HSE06 + SOC gives electron transport in In2S5 (space group #9) a thermopower at 600 K for a doping level of 1e+18 cm⁻³ of -444 uV/K, a thermopower at 600 K for a doping level of 1e+19 cm⁻³ of -252 uV/K and a thermopower at 600 K for a doping level of 1e+20 cm⁻³ of -94 uV/K. HSE06 + SOC gives holes in MgInF5 (space group #15) (remark: The holes are so heavy that they may hop rather than move in bands, which the calculation assumes) a thermopower at 600 K for a doping level of 1e+18 cm⁻³ of 848 uV/K, a thermopower at 600 K for a doping level of 1e+19 cm⁻³ of 650 uV/K, a thermopower at 600 K for a doping level of 1e+20 cm⁻³ of 452 uV/K and a thermopower at 600 K for a doping level of 1e+21 cm⁻³ of 256 uV/K. HSE06 + SOC predicts that holes in BaPdO3 (space group P63mc) has a thermopower at 600 K for a doping level of 1e+18 cm⁻³ of 815 uV/K, a thermopower at 600 K for a doping level of 1e+19 cm⁻³ of 617 uV/K, a thermopower at 600 K for a doping level of 1e+20 cm⁻³ of 418 uV/K and a thermopower at 600 K for a doping level of 1e+21 cm⁻³ of 218 uV/K. HSE06 + SOC predicts that holes in SrZr(BO3)2 (space group #148) has a thermopower at 600 K for a doping level of 1e+18 cm⁻³ of 788 uV/K, a thermopower at 600 K for a doping level of 1e+19 cm⁻³ of 590 uV/K, a thermopower at 600 K for a doping level of 1e+20 cm⁻³ of 392 uV/K and a thermopower at 600 K for a doping level of 1e+21 cm⁻³ of 199 uV/K. r²SCAN + SOC gives electron transport in Ba(BF4)(PF6) (space group #189) a thermopower at 600 K for a doping level of 1e+18 cm⁻³ of -526 uV/K, a thermopower at 600 K for a doping level of 1e+19 cm⁻³ of -330 uV/K and a thermopower at 600 K for a doping level of 1e+20 cm⁻³ of -150 uV/K. r²SCAN + SOC gives electron transport in α-platinic oxide (space group #164) a thermopower at 600 K for a doping level of 1e+18 cm⁻³ of -754 uV/K, a thermopower at 600 K for a doping level of 1e+19 cm⁻³ of -556 uV/K, a thermopower at 600 K for a doping level of 1e+20 cm⁻³ of -360 uV/K and a thermopower at 600 K for a doping level of 1e+21 cm⁻³ of -179 uV/K. r²SCAN + SOC gives electron transport in CdZn4Te5 (space group #156) a thermopower at 600 K for a doping level of 1e+18 cm⁻³ of -326 uV/K, a thermopower at 600 K for a doping level of 1e+19 cm⁻³ of -159 uV/K and a thermopower at 600 K for a doping level of 1e+20 cm⁻³ of -78 uV/K. r²SCAN + SOC gives holes in Ba4YCuW2O12 (space group P4/mmm) (remark: The undoped crystal's own electrons and holes change the coefficient by 10 μV/K or more up to 10²⁰ per cm³ at 300 K, up to 10²¹ at 600 K and up to 10²¹ at 900 K, and the second set's often at heavier doping and lower temperature too. Those values, of which some even have their sign reversed, hang on the gap, and on giving electrons and holes the same relaxation time. r2SCAN usually makes a gap too narrow. HSE06 gives these bands a gap of 1.37 eV) a thermopower at 600 K for a doping level of 1e+18 cm⁻³ of -57 uV/K, a thermopower at 600 K for a doping level of 1e+19 cm⁻³ of -48 uV/K, a thermopower at 600 K for a doping level of 1e+20 cm⁻³ of 49 uV/K and a thermopower at 600 K for a doping level of 1e+21 cm⁻³ of 150 uV/K. r²SCAN + SOC predicts that holes in KAuTe (space group #194) (remark: The undoped crystal's own electrons and holes change the coefficient by 10 μV/K or more up to 10²⁰ per cm³ at 300 K, up to 10²⁰ at 600 K and up to 10²⁰ at 900 K, and the second set's often at heavier doping and lower temperature too. Those values, of which some even have their sign reversed, hang on the overlap, and on giving electrons and holes the same relaxation time. r2SCAN can close a real gap) has a thermopower at 600 K for a doping level of 1e+18 cm⁻³ of -63 uV/K, a thermopower at 600 K for a doping level of 1e+19 cm⁻³ of -53 uV/K, a thermopower at 600 K for a doping level of 1e+20 cm⁻³ of 61 uV/K and a thermopower at 600 K for a doping level of 1e+21 cm⁻³ of 56 uV/K. r²SCAN + SOC gives electron transport in tetragonal palladous oxide (space group #131) (remark: The undoped crystal's own electrons and holes change the coefficient by 10 μV/K or more up to 10²¹ per cm³ at 300 K, up to 10²¹ at 600 K and up to 10²¹ at 900 K, and the second set's often at heavier doping and lower temperature too. Those values, of which some even have their sign reversed, hang on the overlap, and on giving electrons and holes the same relaxation time. r2SCAN can close a real gap) a thermopower at 600 K for a doping level of 1e+18 cm⁻³ of 24 uV/K, a thermopower at 600 K for a doping level of 1e+19 cm⁻³ of 23 uV/K, a thermopower at 600 K for a doping level of 1e+20 cm⁻³ of 19 uV/K and a thermopower at 600 K for a doping level of 1e+21 cm⁻³ of -22 uV/K. r²SCAN + SOC gives electron transport in YCrO4F (space group #12) a thermopower at 600 K for a doping level of 1e+18 cm⁻³ of -699 uV/K, a thermopower at 600 K for a doping level of 1e+19 cm⁻³ of -501 uV/K, a thermopower at 600 K for a doping level of 1e+20 cm⁻³ of -307 uV/K and a thermopower at 600 K for a doping level of 1e+21 cm⁻³ of -139 uV/K. r²SCAN + SOC gives holes in Ag2In2GeSe6 (space group #9) (remark: The undoped crystal's own electrons and holes change the coefficient by 10 μV/K or more up to 10¹⁹ per cm³ at 900 K, and the second set's often at heavier doping and lower temperature too. Those values, of which some even have their sign reversed, hang on the gap, and on giving electrons and holes the same relaxation time. r2SCAN usually makes a gap too narrow. HSE06 gives these bands a gap of 1.34 eV) a thermopower at 600 K for a doping level of 1e+18 cm⁻³ of 648 uV/K, a thermopower at 600 K for a doping level of 1e+19 cm⁻³ of 454 uV/K, a thermopower at 600 K for a doping level of 1e+20 cm⁻³ of 266 uV/K and a thermopower at 600 K for a doping level of 1e+21 cm⁻³ of 123 uV/K. r²SCAN + SOC gives electron transport in M-type lutetium orthotantalate a thermopower at 600 K for a doping level of 1e+18 cm⁻³ of -749 uV/K, a thermopower at 600 K for a doping level of 1e+19 cm⁻³ of -551 uV/K, a thermopower at 600 K for a doping level of 1e+20 cm⁻³ of -354 uV/K and a thermopower at 600 K for a doping level of 1e+21 cm⁻³ of -167 uV/K. HSE06 + SOC predicts that electron transport in NaLiY2F8 (space group #63) has a thermopower at 600 K for a doping level of 1e+18 cm⁻³ of -524 uV/K, a thermopower at 600 K for a doping level of 1e+19 cm⁻³ of -328 uV/K, a thermopower at 600 K for a doping level of 1e+20 cm⁻³ of -149 uV/K and a thermopower at 600 K for a doping level of 1e+21 cm⁻³ of -33 uV/K. r²SCAN + SOC gives electron transport in YbClF (space group #129) (remark: The undoped crystal's own electrons and holes change the coefficient by 10 μV/K or more up to 10¹⁹ per cm³ at 600 K and up to 10²⁰ at 900 K, and the second set's often at heavier doping and lower temperature too. Those values hang on the gap, and on giving electrons and holes the same relaxation time. r2SCAN usually makes a gap too narrow. HSE06 gives these bands a gap of 2.61 eV) a thermopower at 600 K for a doping level of 1e+18 cm⁻³ of -326 uV/K, a thermopower at 600 K for a doping level of 1e+19 cm⁻³ of -299 uV/K, a thermopower at 600 K for a doping level of 1e+20 cm⁻³ of -165 uV/K and a thermopower at 600 K for a doping level of 1e+21 cm⁻³ of -53 uV/K. r²SCAN + SOC gives electrons in MgHgO2 (space group R-3m) a thermopower at 600 K for a doping level of 1e+18 cm⁻³ of -655 uV/K, a thermopower at 600 K for a doping level of 1e+19 cm⁻³ of -457 uV/K, a thermopower at 600 K for a doping level of 1e+20 cm⁻³ of -261 uV/K and a thermopower at 600 K for a doping level of 1e+21 cm⁻³ of -94 uV/K. r²SCAN + SOC gives holes in zinc rhodate (ZnRh2O4) (space group #227) (remark: The undoped crystal's own electrons and holes change the coefficient by 10 μV/K or more up to 10¹⁸ per cm³ at 900 K, and the second set's often at heavier doping and lower temperature too. Those values hang on the gap, and on giving electrons and holes the same relaxation time. r2SCAN usually makes a gap too narrow. HSE06 gives these bands a gap of 2.92 eV) a thermopower at 600 K for a doping level of 1e+18 cm⁻³ of 868 uV/K, a thermopower at 600 K for a doping level of 1e+19 cm⁻³ of 670 uV/K, a thermopower at 600 K for a doping level of 1e+20 cm⁻³ of 472 uV/K and a thermopower at 600 K for a doping level of 1e+21 cm⁻³ of 276 uV/K. r²SCAN + SOC predicts that holes in cubic perovskite rubidium lead trifluoride (space group #221) has a thermopower at 600 K for a doping level of 1e+18 cm⁻³ of 447 uV/K, a thermopower at 600 K for a doping level of 1e+19 cm⁻³ of 254 uV/K and a thermopower at 600 K for a doping level of 1e+20 cm⁻³ of 96 uV/K. HSE06 + SOC gives holes in NiPt2Se6 (space group #12) a thermopower at 600 K for a doping level of 1e+18 cm⁻³ of -112 uV/K, a thermopower at 600 K for a doping level of 1e+19 cm⁻³ of -80 uV/K, a thermopower at 600 K for a doping level of 1e+20 cm⁻³ of 117 uV/K and a thermopower at 600 K for a doping level of 1e+21 cm⁻³ of 44 uV/K. HSE06 + SOC predicts that holes in Sn5SeS4 (space group #12) has a thermopower at 600 K for a doping level of 1e+18 cm⁻³ of -16 uV/K, a thermopower at 600 K for a doping level of 1e+19 cm⁻³ of 64 uV/K, a thermopower at 600 K for a doping level of 1e+20 cm⁻³ of 120 uV/K and a thermopower at 600 K for a doping level of 1e+21 cm⁻³ of 52 uV/K. r²SCAN + SOC gives holes in SrCa2As2 (space group #164) a thermopower at 600 K for a doping level of 1e+18 cm⁻³ of 644 uV/K, a thermopower at 600 K for a doping level of 1e+19 cm⁻³ of 446 uV/K, a thermopower at 600 K for a doping level of 1e+20 cm⁻³ of 257 uV/K and a thermopower at 600 K for a doping level of 1e+21 cm⁻³ of 120 uV/K. r²SCAN + SOC predicts that electron transport in Ba2SrSnS4 (space group #74) has a thermopower at 600 K for a doping level of 1e+18 cm⁻³ of -535 uV/K, a thermopower at 600 K for a doping level of 1e+19 cm⁻³ of -342 uV/K, a thermopower at 600 K for a doping level of 1e+20 cm⁻³ of -182 uV/K and a thermopower at 600 K for a doping level of 1e+21 cm⁻³ of -79 uV/K. HSE06 + SOC gives holes in Sr2GaGeP (space group P21/m) a thermopower at 600 K for a doping level of 1e+18 cm⁻³ of 241 uV/K, a thermopower at 600 K for a doping level of 1e+19 cm⁻³ of 268 uV/K and a thermopower at 600 K for a doping level of 1e+20 cm⁻³ of 114 uV/K. r²SCAN + SOC predicts that electrons in GaTaO4 (space group C2/m) has a thermopower at 600 K for a doping level of 1e+18 cm⁻³ of -745 uV/K, a thermopower at 600 K for a doping level of 1e+19 cm⁻³ of -547 uV/K, a thermopower at 600 K for a doping level of 1e+20 cm⁻³ of -349 uV/K and a thermopower at 600 K for a doping level of 1e+21 cm⁻³ of -161 uV/K.